Calculated properties

Compound  Symmetry  System  Functional  Remark  Result
Sc₅P₃  P6₃/mcm, No. 193  -  DFT-r2SCAN  -  interband imaginary permittivity ε″ at 3 eV 8.8; interband imaginary permittivity ε″ at 5 eV 8.5
GaPtSr₂  R3m, No. 160  -  r²SCAN+rVV10  -  interband imaginary permittivity ε″ at 0.5 eV 46; interband imaginary permittivity ε″ at 0.75 eV 24; interband imaginary permittivity ε″ at 1 eV 13; interband imaginary permittivity ε″ at 1.25 eV 10; interband imaginary permittivity ε″ at 1.5 eV 11; interband imaginary permittivity ε″ at 2 eV 6.3
TlKO  C2/m, No. 12  -1.2% strain applied along the [010] axis  DD-PBE0  -  calculated bandgap 2.16 eV
Cr₂Zr  Fd-3m, No. 227  at the lattice parameters of TaCr₂  DFT-PBEsol  without LO-TO splitting  highest optical phonon frequency at Γ 415 cm-1
PdTa₂  P4/nmm, No. 129  at p = 2 GPa  DFT-r2SCAN  -  a-axis length 3.278 Å; unit-cell edge length c 9.357 Å; D_calc 15.47 g cm⁻³; average distance from each atom to its closest neighbor 2.742 Å; mean Ta-site bond distance (CN = 8) 2.814 Å
Sn₂RuTh₆  P-62m, No. 189  -  DFT-r2SCAN  -  R at λ = 450 nm 58 %; R at λ = 550 nm 61 %; R at λ = 633 nm 68 %; R at λ = 650 nm 68 %
Sb3SeS3  P-1  -  r²SCAN+rVV10  -  center-to-center distance between adjacent layers in the bulk 8.25 Å; shortest interlayer contact 3.25 Å
CaPdNiP2  I-4m2  (100) surface, 8.0 Å film  DFT-r2SCAN  -  surface energy γ 1.10 J m-2
IrCs₄O₄  I4/m, No. 87  -  DFT-HSE06  -  calculated direct gap E_g^dir 2.35 eV
Fe2Ni3Rh  Cmmm  -  DFT-r2SCAN  -  magnetic moment per atom 1.53 μ_B/atom
Y₈P₃NTe₄  R-3m, No. 166  -  DFT-r2SCAN  -  bare conduction-electron plasma energy E_p 3.00 eV; lowest principal unscreened plasma frequency 1.79 eV; energy of the lowest plasmon mode 16.09 eV; percentage of solar radiation absorbed by an opaque slab 64 %; daylight transmittance of a 10 nm film 50 %; hyperbolic window width 0.00 eV
CuRuSrGe₂  I-4m2, No. 119  -  DFT-r2SCAN  -  incompressibility 71 GPa